Ti3Pd5 on diamond(001)
functional: r2SCAN meta-GGA
interface energy: 3.51 J/m²

Ca4Sr11 (P42/mnm, No. 136)
functional: r2SCAN meta-GGA
cohesive energy: 1.82 eV/atom
density: 2.32 g/cm³

Au2Mg2LaGe2 (R-3m, No. 166)
functional: r2SCAN meta-GGA
quadrupole coupling size (Mg): 5.19 MHz
highest NQR line (Mg): 1.56 MHz
field gradient's asymmetry (Ge): 0.00

B-type pentoxide-structured niobium pentoxide (100)/zinc(0001) interface
functional: r2SCAN+rVV10 with HSE06 band edges
electron barrier: 0.35 eV

In3Au4Sb3 (P3m1, No. 156)
functional: r2SCAN meta-GGA
states at the Fermi level: 0.33 per eV per atom

Cs4Pb2Cl4I3Br (Amm2)
functional: BEEF-vdW
formation energy: -1.68 eV per atom

Mo6In5O19 (P321, No. 150)
functional: r2SCAN meta-GGA
density: 6.67 g/cm³
cohesive energy: 5.28 eV/atom
states at Fermi level: 0.169 per eV per atom

β-moly disilicide, substitutional As impurity at the Si site, at the chemical potential limit most favorable to the defect
functional: r2SCAN with HSE06 band edges
remark: further charges may be stable
formation energy with Fermi level in mid gap: 1.39 eV

Al4CdO7 (C2/c, No. 15)
functional: r2SCAN meta-GGA
shear modulus: 49.8 GPa
Young's modulus: 134 GPa
Poisson ratio: 0.34
density: 3.78 g/cm³
hydrostatic bulk modulus: 140 GPa
universal anisotropy index: 0.77

Co6DyGe6 (P6/mmm, No. 191)
functional: r2SCAN meta-GGA
resistivity times mean free path along worst axis: 55.6 ×10⁻¹⁶ Ω m²

AsS2 (P21, No. 4), substitutional Se impurity at the S site, site at 0.4 0.82 0.25, multiplicity 2, Wyckoff letter a
functional: DD-RSH-CAM
transition level above valence band (0/-2): 2.05 eV
transition level below conduction band (0/-2): 0.23 eV

Li2AgSb (F-43m), gap: HSE06, wavelength: 365, period: 100, width: 30, height: 150
functional: an index that was given by hand
remark: a lower bound, with an index that was given by hand
wire-grid extinction ratio at 365 nm: 67.6 dB

Ga2In5Sb5As2 (R3m, No. 160), at 3 GPa
functional: SevenNet-0 (machine-learned potential)
lowest optical phonon at the zone centre (negative if imaginary): 17.01 cm⁻¹

Tc2MoSi(100) (P42/mmc, No. 131)
functional: r2SCAN meta-GGA
surface energy: 2.25 J/m²

Sr3Ge2O7 (I4/mmm, No. 139)
functional: r2SCAN shifted to the HSE06 gap
refractive index at 589 nm (across c): 1.95
refractive index at 589 nm (along c): 1.96

C6H6BrCdNO3 (P-1, No. 2)
functional: HSE06 hybrid DFT
theoretical least direct gap: 4.74 eV
theoretical band gap with spin-orbit coupling: 4.72 eV

a-Ti0.8Mg0.2O1.8/gallium nitride gate stack
functional: r2SCAN with hybrid band edges
remark: a learned potential made the glass
hole barrier: 1.072 eV

Sn4C2O12P2(001) (P21/c, No. 14), outermost layer a half layer of Sn, subsurface O, from the bulk band edges
functional: HSE06 hybrid DFT
surface ionization energy: 6.32 eV

CuVAl (I4mm)
functional: HSE06 hybrid DFT
density of states within about 0.2 eV of the Fermi level: 0.339 states/eV per atom
mean Fermi velocity: 5.811 10⁵ m/s

Cr3Mo3Si2 (R32, No. 155)
functional: r2SCAN meta-GGA
states at the Fermi level per eV per atom of its element (Mo 4d): 0.44
states at the Fermi level per eV per atom of its element (Cr 3d): 0.83
states at the Fermi level per eV per atom of its element (Si 3p): 0.10

alpha-dicobalt silicide
functional: r2SCAN, with independent particles
film's extinction coefficient k at 365 nm: 2.22
film's refractive index n at 365 nm: 2.13

CaCdGe (P-62m)
functional: HSE06+SOC
undoped conductivity over relaxation time (a, 300 K): 8.9 ×10¹⁸ per Ω m s
undoped conductivity over relaxation time (a, 600 K): 11 ×10¹⁸ per Ω m s
undoped conductivity over relaxation time (a, 900 K): 15 ×10¹⁸ per Ω m s
undoped conductivity over relaxation time (c, 300 K): 21 ×10¹⁸ per Ω m s
undoped conductivity over relaxation time (c, 600 K): 24 ×10¹⁸ per Ω m s
undoped conductivity over relaxation time (c, 900 K): 29 ×10¹⁸ per Ω m s

Fe5Mn (P4/mmm, No. 123), double counting: fixed, bands: pbesol, kelvin: 600
functional: PBEsol+DMFT at 600 K with a fixed double counting
magnetic ions' share of the states at the poorer edge of the gap by DMFT, taken as 0 if there is no gap or a wide band sets it: 0.00 %
mean lasting moment of the Mn atoms by DMFT: 2.94 μB

PdPt2La3Mg3 (P-62m, No. 189)
functional: SCAN
remark: doubtful: it includes the strain energy of another functional's geometry
formation energy: -0.98 eV per atom